DFT results

At the HSE06 hybrid DFT level, monoclinic CoCrO₄·H₂O (#15) shows a sizes of the largest moments within atomic spheres (Co) of 2.58 μB.

At the HSE06 hybrid DFT level, hexagonal RbUS₂O₈ (#194) shows a sizes of the largest moments within atomic spheres (U) of 2.61 μB.

At the HSE06 hybrid DFT level, cubic Mo₄InSe₈ (#216) shows a sizes of the largest moments within atomic spheres (Mo) of 0.25 μB.

According to HSE06 hybrid DFT, 6H hexagonal perovskite MoCr₂Ba₃O₉ has a sizes of the largest moments within atomic spheres (Cr) of 2.36 μB.

According to HSE06 hybrid DFT, monoclinic CoTl₂Na₂F₆ (#12) has a sizes of the largest moments within atomic spheres (Co) of 2.66 μB.

At the HSE06 hybrid DFT level, tetragonal Cu₂BiLiF₈ (#97) shows a sizes of the largest moments within atomic spheres (Cu) of 0.81 μB.

According to HSE06 hybrid DFT, monoclinic V₃O₅F (#7) has a sizes of the largest moments within atomic spheres (V) of 1.49 μB.

According to HSE06 hybrid DFT, rhombohedral Nb₂TiSe₄S₂ (#160) has a sizes of the largest moments within atomic spheres (Nb) of 0.59 μB.